Boltzmann equation in r2SCAN+U predicts that CuMg2V2O8 (P21/c) has a wave-like tunneling fraction of the lattice thermal conductivity at 300 K from the Boltzmann transport equation with r2SCAN+U of 7.58 % and an average phonon linewidth-to-frequency ratio at 300 K from the Boltzmann transport equation with r2SCAN+U of 1.57 %.
Boltzmann equation in r2SCAN+U predicts that Lu3BiMo2O12 (P2) has a wave-like tunneling fraction of the lattice thermal conductivity at 300 K from the Boltzmann transport equation with r2SCAN+U of 35.81 %, a lattice thermal conductivity anisotropy κ_max/κ_min at 300 K (r2SCAN+U, BTE) of 1.23, a smallest principal value of the lattice thermal conductivity tensor at 300 K from the Boltzmann transport equation with r²SCAN+U of 1.49 W m-1 K-1, a mean relative phonon linewidth at 300 K (r2SCAN+U) of 3.7 % and an isotropically averaged lattice contribution to the thermal conductivity at 300 K (DFT+U, r2SCAN functional) of 1.71 W m-1 K-1.